{"formula": "AlB2-type zirconium boride", "xc": "r2SCAN", "Zr 4d PDOS at E_F (states/eV/Zr atom)": 0.20, "B 2p PDOS at E_F (states/eV/B atom)": 0.034}
{"formula": "titanium tantalum selenide (TiTa4Se8)", "sg": "P63/mmc, No. 194", "xc": "r2SCAN", "Ti 3d PDOS at E_F (states/eV/Ti atom)": 0.72, "Ta 5d PDOS at E_F (states/eV/Ta atom)": 0.69, "Se 4p PDOS at E_F (states/eV/Se atom)": 0.085}
{"formula": "Sr3Pd8Au intermetallic", "sg": "R-3m, No. 166", "xc": "r2SCAN", "Sr 4d PDOS at E_F (states/eV/Sr atom)": 0.12, "Pd 4d PDOS at E_F (states/eV/Pd atom)": 0.71, "Au 5d PDOS at E_F (states/eV/Au atom)": 0.17}
{"formula": "La6Si2Te3S", "sg": "C2/m, No. 12", "xc": "r2SCAN+rVV10", "La 5d PDOS at E_F (states/eV/La atom)": 0.59, "La 4f PDOS at E_F (states/eV/La atom)": 0.076, "Si 3p PDOS at E_F (states/eV/Si atom)": 0.13, "Te 5s PDOS at E_F (states/eV/Te atom)": 0.002, "Te 5p PDOS at E_F (states/eV/Te atom)": 0.070, "S 3p PDOS at E_F (states/eV/S atom)": 0.035}
{"formula": "Sr2PdZn2 intermetallic", "sg": "Amm2, No. 38", "xc": "r2SCAN", "Sr 4d PDOS at E_F (states/eV/Sr atom)": 0.66, "Pd 4d PDOS at E_F (states/eV/Pd atom)": 0.13, "Zn 3d PDOS at E_F (states/eV/Zn atom)": 0.006}
{"formula": "Ca3Pt2Bi3 intermetallic", "sg": "Cmcm, No. 63", "xc": "r2SCAN+rVV10", "Ca 3d PDOS at E_F (states/eV/Ca atom)": 0.18, "Pt 5d PDOS at E_F (states/eV/Pt atom)": 0.26, "Bi 6s PDOS at E_F (states/eV/Bi atom)": 0.028, "Bi 6p PDOS at E_F (states/eV/Bi atom)": 0.36}
{"formula": "La2MnGe4", "sg": "Amm2", "xc": "r2SCAN", "La 5d PDOS at E_F (states/eV/La atom)": 0.38, "La 4f PDOS at E_F (states/eV/La atom)": 0.080, "Mn 3d PDOS at E_F (states/eV/Mn atom)": 0.50, "Ge 4s PDOS at E_F (states/eV/Ge atom)": 0.022, "Ge 4p PDOS at E_F (states/eV/Ge atom)": 0.24}
{"formula": "iron boride (Fe5B3)", "sg": "I4/mcm, No. 140", "xc": "r2SCAN", "Fe 3d PDOS at E_F (states/eV/Fe atom)": 0.56, "B 2p PDOS at E_F (states/eV/B atom)": 0.21}